DFT results

- body-centered cubic K(100) on top of orthorhombic RuB2(110): r²SCAN+rVV10 work of separation per unit area 1.18 J m⁻², shortest interatomic distance across the interface 2.95 Å, contact potential difference V_CPD -3.21 eV
- trigonal MgI2(01-11) on top of orthorhombic CsPbBr3(010): r²SCAN+rVV10 work of separation per unit area 0.377 J m⁻², shortest interatomic distance across the interface 2.70 Å, interface dipole 0.466 eV
- tetragonal InGaAs2(112) [zincblende (110)] on top of orthorhombic Zn2SnO4(010) [spinel (110)]: r²SCAN+rVV10 work of separation per unit area 1.68 J m⁻², shortest interatomic distance across the interface 1.89 Å, interface dipole 0.254 eV
- W(110) in contact with N-terminated Ti3AlN(001) (antiperovskite type): r²SCAN+rVV10 interface separation energy 3.96 J m⁻², metal–substrate work of adhesion Wa (not exceeding 2σ_metal) 3.96 J m⁻², wetting angle 89 °, vertical distance across the interface 2.18 Å
- trigonal BiPO4(0001) on top of hexagonal InN(0001)A: r²SCAN+rVV10 work of separation per unit area 1.68 J m⁻², shortest interatomic distance across the interface 2.13 Å
- hexagonal Hf(0001) on top of hexagonal Ta2AlC(0001), coincidence cell 2: r²SCAN+rVV10 work of separation per unit area 4.72 J m⁻², shortest interatomic distance across the interface 2.78 Å, contact potential difference V_CPD -0.529 eV
- rhombohedral RbHoO2(10-11) on top of orthorhombic Bi2S3(100): r²SCAN+rVV10 work of separation per unit area 0.570 J m⁻², shortest interatomic distance across the interface 2.11 Å, interface dipole -3.02 eV
- hexagonal Ti(10-10) on top of rhombohedral CaCO3(10-14), coincidence cell 3: r²SCAN+rVV10 (remark: this method failed a lab check: work of separation) work of separation per unit area 1.24 J m⁻²